r²SCAN+rVV10 predicts that LiGaSe2 (lithium selenogallate) in I-42d, tetragonal has a total magnetization of 0.00 μB per formula unit.